First-principles data

## H2 K2 O5 Ru1 (P212121)
DFT-r2SCAN results
net spin moment: 0.00 Bohr magnetons per atom

## C1 Ga5 (C2/m)
DFT-r2SCAN results
net spin moment: 0.00 Bohr magnetons per atom

## Ba4 O1 P2 (Cmce)
DFT-r2SCAN results
net spin moment: 0.00 Bohr magnetons per atom

## Ag2 Mn1 Se4 Si1 (Pmn21)
DFT-r2SCAN results
net spin moment: 0.00 Bohr magnetons per atom

## double perovskite Sr2CuIrO6
DFT-r2SCAN results
net spin moment: 0.00 Bohr magnetons per atom

## Y3AlSb4 (R3m)
r2SCAN+rVV10 results
net spin moment: 0.00 Bohr magnetons per atom

## Ga1 O3 Si1 (P-31m)
DFT-r2SCAN results
net spin moment: 0.00 Bohr magnetons per atom

## Zr2VRe (R-3m)
DFT-HSE06 results
net spin moment: 0.00 Bohr magnetons per atom

## Cu3 Ga2 O18 Se6 (P21/c)
DFT-r2SCAN results
net spin moment: 0.00 Bohr magnetons per atom

## Fe4 Mg1 O8 Sr1 (P63/mcm)
DFT-HSE06 results
net spin moment: 0.00 Bohr magnetons per atom

## NaGaH3 (P21/c)
DFT-r2SCAN results
net spin moment: 0.00 Bohr magnetons per atom

## B18 Hf1 Mn1 Ti7 (R3m)
DFT-r2SCAN results
net spin moment: 0.13 Bohr magnetons per atom

## Cr1 Zn15 (P-6m2)
DFT-r2SCAN results
net spin moment: 0.00 Bohr magnetons per atom

## CrRuRhGe (F-43m)
DFT-r2SCAN results
net spin moment: 0.00 Bohr magnetons per atom

## As2 Li1 O6 Os1 (R3)
DFT-r2SCAN results
net spin moment: 0.30 Bohr magnetons per atom

## Cu1 F1 Na1 O4 S1 (C2/c)
r2SCAN+U results
net spin moment: 0.00 Bohr magnetons per atom

## magnetite (iron(II,III) oxide), +3% strain along [001], no Poisson relaxation
DFT-r2SCAN results
net spin moment: 2.00 Bohr magnetons per atom
measured: unstrained Fe3O4 (spinel, Fd-3m): saturation moment per atom = 0.6 μB

## B1 Co1 Ni1 (Fmmm)
DFT-r2SCAN results
net spin moment: 0.00 Bohr magnetons per atom

## F1 Fe1 O3 Se1 (P21/c)
r2SCAN+U results
net spin moment: 0.00 Bohr magnetons per atom

## Nb7 Re1 (I4/mmm)
DFT-r2SCAN results
net spin moment: 0.00 Bohr magnetons per atom

## Nb4CrFeB4 (P4/m)
DFT (LDA) results
net spin moment: 0.15 Bohr magnetons per atom

## B4 Cu1 Li6 O10 (P-1)
DFT-r2SCAN results
net spin moment: 0.05 Bohr magnetons per atom

## MoVSe2Te2 (P3m1)
rVV10 results
net spin moment: 0.15 Bohr magnetons per atom

## CrRh3 (Pm-3m), spins parallel
DFT (LDA) results
net spin moment: 0.26 Bohr magnetons per atom

## NiVSe2 (P21/c)
r2SCAN+rVV10 results
net spin moment: 0.00 Bohr magnetons per atom

## Co1 Ni4 Pd1(11-20) (P3m1), 5.1 Å thick layer
DFT-PBEsol results
net spin moment: 0.83 Bohr magnetons per atom

## CoCrO4 (I41md)
r2SCAN+U results
net spin moment: 0.17 Bohr magnetons per atom

## Ba1 La1 O6 Ru1 Sr1 (R3)
rev-vdW-DF2 results
remark: not the ground state
net spin moment: 0.30 Bohr magnetons per atom

## Co2Ni5Pt4 (C2/m)
DFT-r2SCAN results
net spin moment: 0.86 Bohr magnetons per atom

## KCuUSe4 (P21/m)
r2SCAN+rVV10 results
net spin moment: 0.00 Bohr magnetons per atom

## Na1 Se4 U1 Zr1 (Imma)
r2SCAN+rVV10 results
net spin moment: 0.43 Bohr magnetons per atom

## Na3Cr(CO3)(PO4) (P21/m)
r2SCAN+U results
net spin moment: 0.00 Bohr magnetons per atom